Crystal & Space group & Theory & Result \\
\hline
rhombohedral potassium sodium gold phosphide (KNa2Au3P2) & R-3m, rhombohedral & r²SCAN & conventional cell volume (hexagonal axes, Z = 3) 563.7 Å³ \\
orthorhombic calcium palladium arsenide (CaPd2As) & Pnma, orthorhombic & r²SCAN & volume of the unit cell (Z = 4) 296.3 Å³ \\
hexagonal ScPo & P63/mmc, hexagonal & r²SCAN & unit cell volume 448.8 Å³; number of atoms in the cell 16; volume per atom 28.05 Å³ \\
SrCuP3 & P212121 & r²SCAN & unit cell volume 394.8 Å³; number of formula units Z 4 \\
MnFeCo2 & P2/m & PBE & unit-cell volume 46.17 Å³; number of formula units Z 1 \\
orthorhombic CdHg3S2Te2 & Cmm2, orthorhombic & LDA & cell volume V 464.2 Å³; number of atoms in the cell 16; volume per atom 29.01 Å³ \\
monoclinic C16H18 & C2/c, monoclinic & r2SCAN+rVV10 & unit cell volume (136 atoms) 1134 Å³ \\
TiNi12Zn3 & P4/mmm & r²SCAN & cell volume V 177.8 Å³; number of formula units Z 1 \\